Computed values

zirconium dioxide in No. 12; DFT-r2SCAN; E_form: -3.71 eV per atom; vs experiment: ZrO2 (baddeleyite, P21/c): formation enthalpy = -1100.6 kJ/mol, or -3.8023 eV/atom
Ba1 Na1 O9 P3 in No. 19; LAK; E_form: -2.64 eV per atom
AgCd2GaO4 in Ama2; SCAN+rVV10 (remark: doubtful: it includes the strain energy of another functional's geometry); E_form: -1.23 eV per atom
Ag6 Si1 in No. 123; DFT-r2SCAN; E_form: 0.12 eV per atom
K2CdHfTe4 in P2/m; r²SCAN+rVV10; E_form: -0.98 eV per atom
Rh1 Sb1 Se5 Zr1 in No. 12; r²SCAN+rVV10; E_form: -0.80 eV per atom
Be1 Ce2 S4 in No. 11; DFT-r2SCAN; E_form: -2.02 eV per atom
Al3 Co2 Ni3 in No. 123; DFT-r2SCAN; E_form: -0.34 eV per atom
Ba1 Cu4 O8 Sr1 Y1 in No. 38; DFT-r2SCAN; E_form: -1.90 eV per atom
bcc Sn in Im-3m; DFT-r2SCAN; E_form: 0.25 eV per atom; vs experiment: Sn (grey, Fd-3m): formation enthalpy = -2.1 kJ/mol, or -0.0218 eV/atom (298 K)
Ag1 Ge2 P3 in No. 9; optPBE-vdW; E_form: 0.02 eV per atom
Y4Rh3Pd9 in Pm-3m; DFT-r2SCAN; E_form: -0.75 eV per atom
H7 N3 O2 Si2 in No. 2; r²SCAN+D3(BJ); E_form: -0.21 eV per atom
Zr2SiAsSe2 in P-4m2; r²SCAN+rVV10; E_form: -1.23 eV per atom
Ge2 Ni2 Pd4 Si1 in No. 38; N12 (remark: doubtful: it includes the strain energy of another functional's geometry); E_form: -0.69 eV per atom
Na6 O6 Pu1 in No. 148; r²SCAN+U; E_form: -2.07 eV per atom